1. KTbHgBr<sub>6</sub> (space group #163): r2SCAN+rVV10 electron DOS effective mass 1.1 m_e, effective conduction band density of states (300 K) 3.1e+19 cm^-3, splitting between the lowest and second-lowest conduction bands 0.00 eV, effective mass (holes) 7.4 m_e, m<sub>h</sub>* (DOS) 14 m_e, effective valence band density of states (300 K) 1.3e+21 cm^-3
2. Li<sub>3</sub>BaSr<sub>2</sub>BiSb<sub>2</sub> (space group #38): r2SCAN+rVV10 computed direct gap E<sub>g</sub>^dir 1.17 eV, computed E<sub>g</sub> (with SOC) 0.87 eV